Calculated properties

r2SCAN meta-GGA predicts that the (021) surface of ScAl2BO6 (Pnma) has a surface energy σ of 1.66 J m⁻².

r2SCAN meta-GGA gives K4AtO5 (I4) a formation energy relative to the convex hull of 19 meV/atom, a ρ of 3.98 g/cm3 and a heat of formation with spin-orbit effects included of -1.180 eV per atom.

r2SCAN meta-GGA gives the (201) MnFeSi2 surface (P2_1) a surface energy σ of 1.98 J m⁻².

PBEsol+DMFT gives Mn4Pd4BiSb3 (P-43m) a max. long-lived d moment (PM state) of 3.995 μ_B and a highest instantaneous on-site magnetic moment of the d electrons of 4.080 μ_B.

r2SCAN+rVV10 gives Fm-3m Pd(111) on Pnnm In4Se3(010) a minimum interfacial distance of 2.36 Å and a dipole potential step across the interface of 0.761 eV.

r2SCAN+rVV10 predicts that Pm-3m YMg(110) on Pnma La2TiO5(010) (remark: this method failed a lab check: work of separation) has a work per unit area to separate the interface into two free surfaces of 1.47 J m⁻².

PET-OMAD-S+D3(BJ) (machine-learned potential) predicts that a nanosheet of InGa2Te3 (C2/m) (1 monolayer) has a cleavage energy of 0.50 J m⁻².

r2SCAN meta-GGA gives Hf3Se4 (P6_3/m) an average Bader charge of Hf of 1.68 e and an average Bader charge of Se of -1.26 e.

r2SCAN+rVV10 predicts that a NbN (10-10) [P-6m2]/YMg (100) [Pm-3m] junction, fit 2 has a work per unit area to separate the interface into two free surfaces of 2.67 J m⁻², a minimum interfacial distance of 2.18 Å and a junction contact potential of 2.53 eV.

HSE06 with spin–orbit coupling gives Ca5As3F (I4/mcm) an intrinsic charge-carrier density (n_i, 900 K) of 6.9e+15 per cm³.

DFT-LDA predicts that a neutral N monovacancy (next to 4 Ga) in Ga5AlN6 (C222) (relative to the pure elements, supercell of 24 atoms) (remark: doubtful: it includes the strain energy of another functional's geometry) has a defect formation enthalpy ΔH_f of 4.16 eV.

r2SCAN with spin–orbit coupling gives hole transport in huntite (CaMg3(CO3)4) (remark: The holes are so heavy that they may hop rather than move in bands, which the calculation assumes) a Seebeck coefficient (1e+18 cm⁻³ doping, 900 K) of 860 μV K⁻¹, a Seebeck coefficient (1e+19 cm⁻³ doping, 900 K) of 664 μV K⁻¹, a Seebeck coefficient (1e+20 cm⁻³ doping, 900 K) of 466 μV K⁻¹ and a Seebeck coefficient (1e+21 cm⁻³ doping, 900 K) of 272 μV K⁻¹.